First-principles data

r²SCAN predicts that WReB [No. 46] has a heat of formation of -0.27 eV/atom. r²SCAN gives Co2PtCu [P-3m1] a heat of formation of -0.11 eV/atom. r²SCAN predicts that Er2LuHg6 [No. 164] has a heat of formation of -0.45 eV/atom. r²SCAN gives LiSr2CuH6 [No. 221] a heat of formation of -0.49 eV/atom. GGA-PBE gives Mg7Si2Te3 [Imm2] a heat of formation of -0.46 eV/atom. r²SCAN gives AlRhCu6 [No. 187] a heat of formation of -0.09 eV/atom. LDA predicts that AuInBi [No. 129] (remark: doubtful: it includes the strain energy of another functional's geometry) has a heat of formation of -0.06 eV/atom. r2SCAN+rVV10 gives MnSbSe2I [No. 12] a heat of formation of -0.59 eV/atom. GGA-PBE gives Eu2Lu4Zn3Al3 [No. 139] a heat of formation of -0.33 eV/atom. GGA-PBEsol predicts that TaSiC2 [R-3m] has a heat of formation of 0.06 eV/atom. r²SCAN gives ScRuSb [R-3m] a heat of formation of -0.63 eV/atom. r2SCAN+rVV10 gives SrCu2SiS4 [No. 121] a heat of formation of -1.04 eV/atom. r²SCAN gives Cs3CrTe3 [No. 193] a heat of formation of -0.89 eV/atom. r²SCAN gives Fe6GeSi [Fm-3m] a heat of formation of -0.14 eV/atom. PET-OMAD-S (machine-learned potential) gives Ca3CdHg2 [No. 164] a heat of formation of -0.54 eV/atom. GGA-PBEsol predicts that CaCd3 [No. 221] has a heat of formation of -0.23 eV/atom. Experimentally, CaCd3 (phase not stated) has a formation enthalpy of -126 kJ/mol. GGA-PBE gives Ni3Pt [I4/mmm] a heat of formation of -0.07 eV/atom. r²SCAN predicts that Ca6NiCd2 [Immm] has a heat of formation of -0.16 eV/atom. r²SCAN predicts that full-Heusler LiRh2Si has a heat of formation of -0.88 eV/atom. r2SCAN+rVV10 predicts that Ta11W3Pt2S2 [No. 99] has a heat of formation of -0.40 eV/atom. HSE gives RbPH2 [No. 11] a heat of formation of -0.32 eV/atom. r²SCAN gives BaH(NH2) [No. 11] a heat of formation of -0.63 eV/atom. r2SCAN+U gives Cu2Co9O11 [No. 12] a heat of formation of -1.13 eV/atom. GGA-PBE gives BaHfN2 [No. 129] a heat of formation of -1.32 eV/atom.